r2SCAN meta-GGA run on YZnSi (P6_3/mmc) finished: Y 4d PDOS at E_F (states/eV/Y atom) = 0.86, Zn 3d PDOS at E_F (states/eV/Zn atom) = 0.016, Si 3p PDOS at E_F (states/eV/Si atom) = 0.12
r2SCAN meta-GGA run on Rb2PaW3O12 (R-3m) finished: Pa 6d PDOS at E_F (states/eV/Pa atom) = 0.042, Pa 5f PDOS at E_F (states/eV/Pa atom) = 0.76, W 5d PDOS at E_F (states/eV/W atom) = 1.37, O 2p PDOS at E_F (states/eV/O atom) = 0.096